First-principles data

Crystal; Symmetry; Theory; Result
Al3NP2; P3m1, trigonal; PBEsol+D3(BJ); "unit cell volume (Z = 1) 99.88 Å³; volume per atom 16.65 Å³"
PdNiPt2S8; P-1, triclinic; r²SCAN+D3(BJ); cell volume V (Z = 1) 210.8 Å³
chalcopyrite lithium gallium telluride; I-42d, tetragonal; r²SCAN+rVV10; "cell volume V 471.7 Å³; number of formula units Z 4"
TiPdZn2; F-43m; r2SCAN meta-GGA; volume of the conventional unit cell (Z = 4) 231.8 Å³
Ni4K2TeSe3; Amm2, orthorhombic; DFT (PBEsol); "cell volume (20 atoms) 404.0 Å³; volume per atom 20.20 Å³"
Na2GeCl4; Cmmm; HSE06 hybrid DFT; "unit cell volume 364.8 Å³; number of formula units Z 2; volume per atom 26.06 Å³"
AuCs2C6; P-3m1, trigonal; DFT (PBE); "unit cell volume 180.7 Å³; number of atoms in the cell 9; volume per atom 20.08 Å³"
Al3LiCs2F12; R-3m, rhombohedral; DFT (PBE); "unit cell volume (hexagonal axes) 778.7 Å³; number of atoms in the cell 54"
Pb5S3Se2; R-3m, rhombohedral; PET-OMAD-S (machine-learned potential); unit cell volume (hexagonal axes, 30 atoms) 803.5 Å³
K2WO4 (potassium tungstate); Fd-3m, cubic; PET-MAD-S 1.6 (machine-learned potential); "cell volume V 981.9 Å³; number of formula units Z 8"
Zn2SiTe4; I-42m; r²SCAN+rVV10; "conventional cell volume 416.9 Å³; number of atoms in the cell 14"
Al8As3PSb4; I-4m2, tetragonal; PET-MAD-S 1.6 (machine-learned potential); "unit cell volume 824.7 Å³; number of formula units Z 2"